First-principles data

With PBE, we obtain for O4TiV (space group I41md, tetragonal) a conventional cell volume of 249.1 Å³ and a number of atoms in the cell of 24.
Calculations on Cd2SiS4 (space group I-42m) with HSE06 yield a conventional cell volume (Z = 2) of 349.9 Å³ and a volume per atom of 24.99 Å³.
Calculations on PdSi2Ti (space group Pmn21, orthorhombic) with PBE yield a conventional cell volume (8 atoms) of 117.4 Å³.
Calculations on CsLi2RbSe4Sn (space group P2, monoclinic) with PET-OMAD-S+D3(BJ) (machine-learned potential) yield a conventional cell volume (Z = 1) of 245.9 Å³.
With r²SCAN, we obtain for ScHf2NbGe8 (space group Imm2) a conventional cell volume of 421.9 Å³ and a number of atoms in the cell of 24.
Calculations on MoNbTi4 (space group P3m1, trigonal) with PET-OMat-S (machine-learned potential) yield a conventional cell volume (6 atoms) of 100.8 Å³.
With WC, we obtain for wurtzite gallium antimonide a conventional cell volume of 116.1 Å³ and a number of atoms in the cell of 4.
Calculations on Ni3Pd2Se8 (space group C2/m, monoclinic) with r²SCAN yield a conventional cell volume of 495.0 Å³ and a number of atoms in the cell of 26.